DFT results

* BaZr3O4N2 in C2/m, no. 12: r2SCAN magnetic moment per atom 0.0 μB per atom
* AgMgCl3 in R-3: r2SCAN+rVV10 magnetic moment per atom 0.0 μB per atom
* Ruddlesden–Popper Sr4Ru3O10 in Cmce, no. 64: r2SCAN magnetic moment per atom 0.4 μB per atom
* KCaPuF6 in P-31c: r2SCAN+U magnetic moment per atom 0.6 μB per atom